Sm2O2Te(101)/SrZnO2(001) junction, fit 2
functional: r2SCAN+rVV10
separation work: 1.17 J m⁻²
closest atomic contact across the interface: 2.31 Å
interface dipole: -1.49 eV

VP(10-10)/Ru(10-10) junction
functional: r2SCAN+rVV10
separation work: 4.30 J m⁻²
closest atomic contact across the interface: 2.21 Å
CPD: 0.01 eV

Co(0001) on Pt2Si(100) (ThH2 structure)
functional: r2SCAN+rVV10
ideal work of separation (W_sep): 3.56 J m⁻²
interfacial work of adhesion (bounded above by 2γ of the metal): 3.56 J m⁻²
Young's contact angle: 67 degrees
interface distance d_int: 2.09 Å

MgO(100)/As2Se3(010) junction
functional: r2SCAN+rVV10
separation work: 0.38 J m⁻²
closest atomic contact across the interface: 2.89 Å
interface dipole: -0.15 eV

NaMgAs(101)/Pr2O2Te(101) junction, fit 3
functional: r2SCAN+rVV10
separation work: 1.03 J m⁻²
closest atomic contact across the interface: 1.92 Å
interface dipole: 0.892 eV

SrCaSn(101)/PtS(110) junction
functional: r2SCAN+rVV10
separation work: 2.43 J m⁻²
closest atomic contact across the interface: 2.51 Å
interface dipole: -2.64 eV

Mo3Ge(100)/Ba2ZrS4(001) junction
functional: r2SCAN+rVV10
remark: this method failed a lab check: work of separation
separation work: 1.71 J m⁻²

Cu2GeTe3(101)/Al(111) junction
functional: r2SCAN+rVV10
separation work: 1.22 J m⁻²
closest atomic contact across the interface: 2.50 Å
CPD: 0.563 eV